{"formula": "Sc(0001) on CaF2(110) (fluorite structure)", "xc": "r2SCAN+rVV10", "remark": "this method failed a lab check: a work of adhesion's change between two substrates", "work of separation (WoS) [J/m²]": 0.970, "effective work of adhesion min(W_sep, 2γ_metal) [J/m²]": 0.970, "wetting angle [degrees]": 111}
{"formula": "In2Al2N3P", "sg": "Cm, no. 8", "case": "+0.5% uniaxial strain along [001]", "xc": "PET-OMat-S+D3(BJ) (machine-learned potential)", "lowest optical phonon frequency at Γ (imaginary shown as negative) [cm^-1]": 83.91}
{"formula": "CuCm2O4", "sg": "I4/mmm", "xc": "DFT (r2SCAN)", "SOC-corrected formation energy [eV per atom]": -2.717, "D(EF) with spin-orbit interaction [per eV per atom]": 0.31}
{"formula": "Sc4Au3Zn", "sg": "R-3m, no. 166", "xc": "DFT (r2SCAN)", "K0 [GPa]": 106}
{"formula": "KHf2Au3Ga3", "sg": "P-6m2, no. 187", "xc": "r2SCAN+rVV10", "volume [Å³/atom]": 20.9}
{"formula": "thoreaulite (SnTa2O6)", "case": "at 300 K", "xc": "DFT (r2SCAN)", "median mean free path Λ of thermal energy carriers [nm]": 19, "median speed of heat-carrying phonons [km/s]": 2.5, "median phonon scattering time for heat-carrying modes [ps]": 7.7}
{"formula": "NiPtF6", "sg": "P-31c, no. 163", "xc": "r2SCAN+U", "Ni-site Vzz [×10²¹ V/m²]": -0.144, "quadrupole asymmetry parameter for nickel": 0.00, "Ni quadrupolar coupling constant CQ (absolute value) [MHz]": 0.565, "highest Ni NQR frequency [MHz]": 0.283, "F-site Vzz [×10²¹ V/m²]": 22.5, "quadrupole asymmetry parameter for fluorine": 0.25}
{"formula": "K2NiF4-type Ba2ZrS4", "case": "zirconium vacancy (VZr), in the growth that favours it most", "xc": "r2SCAN+rVV10 with HSE06 band edges", "remark": "The perfect crystal gains by a distortion that a defect or a carrier set off in another calculation, so it is probably unstable at 0 K, and these numbers are for the undistorted form", "defect formation energy at mid-gap [eV]": 1.23}
{"formula": "Cu6Hg3Sb4S12", "sg": "R3", "xc": "hybrid DFT (HSE06)", "ΔHf [eV per atom]": -0.31}
{"formula": "a-Al2O3", "case": "germanium on the aluminum site (GeAl)", "xc": "hybrid DFT (HSE06)", "remark": "this method missed its lab check; a learned potential made the glass", "site-to-site standard deviation of the vertical transition level (+1 → 0) relative to the valence band maximum [eV]": 0.23, "site-to-site standard deviation of the vertical transition level (0 → +1) relative to the valence band maximum [eV]": 0.44, "site-to-site standard deviation of the vertical transition level (0 → -1) relative to the valence band maximum [eV]": 0.29, "site-to-site standard deviation of the vertical transition level (-1 → 0) relative to the valence band maximum [eV]": 0.62}
{"formula": "C11H10O4", "sg": "P-1, no. 2", "xc": "r2SCAN+rVV10", "mean Bader effective charge QB of C [e]": 0.31, "mean Bader effective charge QB of H [e]": 0.13, "mean Bader effective charge QB of O [e]": -1.18}
{"formula": "B2 ScRh", "sg": "Pm-3m, no. 221", "xc": "r2SCAN+SOC", "remark": "The undoped crystal's own electrons and holes change the coefficient by 10 μV/K or more up to 10²¹ per cm³ at 300 K, up to 10²¹ at 600 K and up to 10²¹ at 900 K, and the second set's often at heavier doping and lower temperature too. Those values, of which some even have their sign reversed, hang on the overlap, and on giving electrons and holes the same relaxation time", "Seebeck coefficient S of the undoped material at 300 K [uV/K]": -2, "Seebeck coefficient S of the undoped material at 600 K [uV/K]": -5, "Seebeck coefficient S of the undoped material at 900 K [uV/K]": -8}
{"formula": "Mg2HfPt", "sg": "F-43m, no. 216", "xc": "DFT (r2SCAN)", "Pugh ratio (K/G)": 1.93, "speed of sound (longitudinal) [km/s]": 4.45, "S-wave velocity VS [km/s]": 2.46, "average speed of sound [km/s]": 2.74, "characteristic Debye temperature Θ [K]": 313, "minimum lattice contribution to the thermal conductivity [W/(m·K)]": 0.77}
{"formula": "Y3AlO6", "sg": "R-3", "case": "at 300 K", "xc": "DFT (r2SCAN)", "lattice contribution to the thermal conductivity along a within one grain of size 100 nm [W/(m·K)]": 5.8, "grain-interior phonon thermal conductivity parallel to b at 100 nm grain size [W/(m·K)]": 5.8, "κL along c in a single 100 nm grain [W/(m·K)]": 5.0}
{"formula": "Ag2ScInO4", "sg": "P-3m1, no. 164", "case": "holes", "xc": "r2SCAN+SOC", "remark": "The undoped crystal's own electrons and holes change the coefficient by 10 μV/K or more up to 10¹⁸ per cm³ at 900 K, and the second set's often at heavier doping and lower temperature too. Those values hang on the gap, and on giving electrons and holes the same relaxation time. r2SCAN usually makes a gap too narrow. HSE06 gives these bands a gap of 2.16 eV", "maximum power factor divided by relaxation time at 300 K [×10¹⁰ W/(m K² s)]": 35, "maximum power factor divided by relaxation time at 600 K [×10¹⁰ W/(m K² s)]": 64, "maximum power factor divided by relaxation time at 900 K [×10¹⁰ W/(m K² s)]": 84}
{"formula": "Li3Sm2DyTe6", "sg": "C2/m", "xc": "r2SCAN+rVV10 shifted to the HSE06 gap", "refractive index along c* at a wavelength of 589 nm": 3.04, "index of refraction along b at a wavelength of 589 nm": 3.30, "refractive index along the a axis at 589 nm": 3.30}
{"formula": "Nb5Si3", "sg": "I4/mcm, no. 140", "case": "(112) facet, outermost layer Nb, subsurface 2 Nb", "xc": "DFT (r2SCAN)", "work function Φ [eV]": 3.84}
{"formula": "Rb2PrCl5", "sg": "Pnma, no. 62", "xc": "r2SCAN+rVV10", "square root of the per-axis mean-square displacement (MSD) of Rb at 0 K [angstrom]": 0.054, "square root of the per-axis mean-square displacement (MSD) of Pr at 0 K [angstrom]": 0.040, "square root of the per-axis mean-square displacement (MSD) of Cl at 0 K [angstrom]": 0.063}
{"formula": "Ag7NbS6", "sg": "Pc", "xc": "DFT (r2SCAN)", "K0 [GPa]": 29}
{"formula": "CaIr2As2", "sg": "P4/nmm, no. 129", "xc": "DFT (r2SCAN)", "average Bader volume per Ca atom [Å^3]": 13.1, "average Bader volume per Ir atom [Å^3]": 21.6, "average Bader volume per As atom [Å^3]": 16.9}
{"formula": "La2FeCrO6", "sg": "P21/c", "xc": "r2SCAN+U", "energy above the convex hull [meV atom⁻¹]": 9, "crystal density [g/cm³]": 6.65}
{"formula": "ordered W0.75Mo0.25Se0.5Te1.5", "sg": "P-6m2, no. 187", "case": "neutral tellurium vacancy (VTe) (site 1 of 3), 36-atom cell, from the pure elements", "xc": "DFT (r2SCAN)", "remark": "doubtful: it includes the strain energy of another functional's geometry", "defect formation energy [eV]": 2.37}
{"formula": "BaMg5Bi4", "sg": "P-3m1, no. 164", "case": "bismuth self-interstitial (Bi_i), in the growth that favours it most", "xc": "r2SCAN+rVV10 with HSE06 band edges", "energy of formation for net charge +1 with the electron chemical potential at the VBM [eV]": 1.50, "energy of formation for net charge -1 with the electron chemical potential at the VBM [eV]": 2.60}
{"formula": "LiLa2RuO6", "sg": "C2/m, no. 12", "case": "-1.2% biaxial strain in the (001) plane", "xc": "hybrid DFT (HSE06)", "total magnetic moment per atom [μB/atom]": 0.30}
{"formula": "CsMgCl3", "sg": "P63/mmc", "xc": "r2SCAN+rVV10", "mean Bader effective charge QB of Cs [e]": 0.88, "mean Bader effective charge QB of Mg [e]": 1.73, "mean Bader effective charge QB of Cl [e]": -0.87}
{"formula": "Sr5C4S", "sg": "Cm, no. 8", "xc": "DFT (r2SCAN)", "average Bader volume per Sr atom [Å^3]": 25.6, "average Bader volume per C atom [Å^3]": 21.0, "average Bader volume per S atom [Å^3]": 37.0}
{"formula": "Ir3Pt2P2", "sg": "Cmcm, no. 63", "case": "compare: mixture", "xc": "BEEF-vdW against the same mixture relaxed again", "BEEF-vdW energy relative to the mixture of competing phases [meV atom⁻¹]": 1}
{"formula": "Ti6Zn7", "sg": "R-3m, no. 166", "xc": "DFT (r2SCAN)", "crystal density [g/cm³]": 6.29, "energy above the convex hull of competing phases [meV atom⁻¹]": 17, "E_coh [eV per atom]": 3.21, "density of states at the Fermi level [per eV per atom]": 0.60}
{"formula": "CaScIn2", "sg": "P4/mmm, no. 123", "xc": "DFT (r2SCAN)", "color coordinate L*": 79, "CIELAB a*": -4, "b* coordinate in CIELAB colour space": 2, "CIELAB chroma": 4}
{"formula": "LiIn2AsSe2", "sg": "I-4m2, no. 119", "xc": "r2SCAN+rVV10", "Li-site Vzz [×10²¹ V/m²]": -0.021, "quadrupole asymmetry parameter for lithium": 0.00, "Li quadrupolar coupling constant CQ (absolute value) [MHz]": 0.020, "highest Li NQR frequency [MHz]": 0.010, "In-site Vzz [×10²¹ V/m²]": -3.23, "quadrupole asymmetry parameter for indium": 0.92}
{"formula": "ordered Hg0.25Zn0.75S", "sg": "Pmn21, no. 31", "case": "(110) facet, outermost layer S, subsurface Zn and S", "xc": "DFT (r2SCAN)", "surface relaxation Δz of the outer S atoms (relative to the slab center, outward positive) [angstrom]": 0.08}
{"formula": "MgBe2S3", "sg": "Cc, no. 9", "case": "interstitial hydrogen (H_i), in the growth that favours it most", "xc": "r2SCAN with HSE06 band edges", "defect formation energy at mid-gap [eV]": 1.98}